r2SCAN+rVV10 and r2SCAN run on C1 O5 Sb2 (space group Cm, monoclinic) finished: Fröhlich α (electrons) = 2.21, conduction-band polaron binding energy = 120 meV, polaronic electron mass = 0.98 m_0, hole Fröhlich parameter αh = 3.47, h⁺ polaron binding energy = 191 meV, hole-polaron mass m_pol = 3.4 m_0
r2SCAN+rVV10 and r2SCAN run on Li2 Se3 Sn1 (space group Cc, monoclinic) finished: Fröhlich α (electrons) = 0.869, conduction-band polaron binding energy = 26 meV, polaronic electron mass = 0.39 m_0, hole Fröhlich parameter αh = 1.43, h⁺ polaron binding energy = 45 meV, hole-polaron mass m_pol = 1.2 m_0
r2SCAN run on MgAl10O16 (space group R3m) finished: Fröhlich α (electrons) = 1.65, conduction-band polaron binding energy = 169 meV, polaronic electron mass = 0.56 m_0, hole Fröhlich parameter αh = 6.01, mean energy of the longitudinal polar phonons = 100 meV
r2SCAN run on In2 O7 Pt2 (space group Fd-3m, cubic) finished: Fröhlich α (electrons) = 0.899, conduction-band polaron binding energy = 36 meV, polaronic electron mass = 0.48 m_0, hole Fröhlich parameter αh = 2.12, h⁺ polaron binding energy = 86 meV, hole-polaron mass m_pol = 3.9 m_0
r2SCAN run on lithium titanium oxyphosphate (LiTiO(PO4)) (space group Pnma, orthorhombic) finished: Fröhlich α (electrons) = 8.95, hole Fröhlich parameter αh = 4.10, h⁺ polaron binding energy = 395 meV, hole-polaron mass m_pol = 8.8 m_0, mean energy of the longitudinal polar phonons = 91 meV
r2SCAN+rVV10 and r2SCAN run on Ag1 Dy1 Te2 (space group P-421m, tetragonal) finished: Fröhlich α (electrons) = 0.739, conduction-band polaron binding energy = 13 meV, polaronic electron mass = 0.39 m_0, hole Fröhlich parameter αh = 0.794, h⁺ polaron binding energy = 14 meV, hole-polaron mass m_pol = 0.48 m_0
r2SCAN run on VRuAs (space group F-43m) finished: Fröhlich α (electrons) = 0.222, conduction-band polaron binding energy = 9.2 meV, polaronic electron mass = 0.53 m_0, hole Fröhlich parameter αh = 0.269, h⁺ polaron binding energy = 11 meV, hole-polaron mass m_pol = 0.81 m_0
r2SCAN run on BaGa4O7 (space group C2/c) finished: Fröhlich α (electrons) = 2.25, conduction-band polaron binding energy = 113 meV, polaronic electron mass = 0.58 m_0, hole Fröhlich parameter αh = 8.78, mean energy of the longitudinal polar phonons = 49 meV
r2SCAN+rVV10 and r2SCAN run on C3H9Cl3GaOP (space group Cc, monoclinic) finished: Fröhlich α (electrons) = 2.78, conduction-band polaron binding energy = 77 meV, polaronic electron mass = 1.3 m_0, hole Fröhlich parameter αh = 7.60, mean energy of the longitudinal polar phonons = 27 meV
r2SCAN run on BaAgScSe2S (space group Cmcm) finished: Fröhlich α (electrons) = 2.80, conduction-band polaron binding energy = 62 meV, polaronic electron mass = 1.4 m_0, hole Fröhlich parameter αh = 2.36, h⁺ polaron binding energy = 52 meV, hole-polaron mass m_pol = 0.88 m_0
r2SCAN run on O6 Sc1 Y3 (space group Ia-3, cubic) finished: Fröhlich α (electrons) = 2.15, conduction-band polaron binding energy = 166 meV, polaronic electron mass = 1.1 m_0, hole Fröhlich parameter αh = 6.92, mean energy of the longitudinal polar phonons = 75 meV
r2SCAN run on BZBP (Ba3ZnB5O10(PO4)) (space group Pmn21, orthorhombic) finished: Fröhlich α (electrons) = 3.24, conduction-band polaron binding energy = 165 meV, polaronic electron mass = 1.2 m_0, mean energy of the longitudinal polar phonons = 49 meV
r2SCAN run on PbBAsO5 (space group P31) finished: Fröhlich α (electrons) = 3.79, conduction-band polaron binding energy = 170 meV, polaronic electron mass = 2.0 m_0, hole Fröhlich parameter αh = 7.56, mean energy of the longitudinal polar phonons = 42 meV
r2SCAN run on ZnS (space group P3m1) finished: Fröhlich α (electrons) = 0.534, conduction-band polaron binding energy = 23 meV, polaronic electron mass = 0.22 m_0, mean energy of the longitudinal polar phonons = 42 meV
r2SCAN run on wurtzite-stannite copper zinc tin sulphide finished: Fröhlich α (electrons) = 0.165, conduction-band polaron binding energy = 5.9 meV, polaronic electron mass = 0.13 m_0, hole Fröhlich parameter αh = 0.401, h⁺ polaron binding energy = 15 meV, mean energy of the longitudinal polar phonons = 36 meV
r2SCAN+rVV10 and r2SCAN run on In2 S5 Te1 (space group P1, triclinic) finished: Fröhlich α (electrons) = 2.45, conduction-band polaron binding energy = 59 meV, polaronic electron mass = 1.8 m_0, mean energy of the longitudinal polar phonons = 24 meV
r2SCAN run on La2HfN2S2 (space group I4/mmm) finished: Fröhlich α (electrons) = 1.48, conduction-band polaron binding energy = 71 meV, polaronic electron mass = 0.64 m_0, hole Fröhlich parameter αh = 1.49, h⁺ polaron binding energy = 70 meV, hole-polaron mass m_pol = 0.61 m_0
r2SCAN+rVV10 and r2SCAN run on Cd1 Na2 S4 Sn1 (space group I-4, tetragonal) finished: Fröhlich α (electrons) = 1.21, conduction-band polaron binding energy = 40 meV, polaronic electron mass = 0.40 m_0, hole Fröhlich parameter αh = 1.94, h⁺ polaron binding energy = 66 meV, hole-polaron mass m_pol = 1.2 m_0